Q: What does DFT (PBEsol) give for B2 RuTi?
A: The unit cell volume is 28.27 Å³ and the number of formula units Z is 1.

Task: estimate the PBE+U result for rhombohedral SrV3Mn4O12 in R-3.
Answer: cell volume (hexagonal axes, 60 atoms) 651.6 Å³

Task: estimate the r2SCAN+rVV10 result for monoclinic PbCu2O2 in C2/c.
Answer: unit-cell volume 292.6 Å³ and number of formula units Z 4

Q: What does r2SCAN meta-GGA give for rhombohedral Sc8Si3Te4S in R-3m?
A: The volume of the unit cell (hexagonal axes) is 1089 Å³, the number of formula units Z is 3 and the volume per atom is 22.68 Å³.

Q: What does r2SCAN+rVV10 give for triclinic CsNbWO5F2 in P1?
A: The unit cell volume is 484.2 Å³ and the number of formula units Z is 3.

Task: estimate the DFT (PBEsol) result for orthorhombic Ti2ZnN in Cmcm.
Answer: unit cell volume 197.0 Å³ and number of formula units Z 4

Q: What does EAM (force field) give for trigonal WTaAl10 in P312?
A: The conventional cell volume is 202.2 Å³, the number of atoms in the cell is 12 and the volume per atom is 16.85 Å³.

Task: estimate the DFT (PBEsol) result for trigonal CaAl2C2 in P-3m1.
Answer: unit-cell volume (Z = 1) 64.27 Å³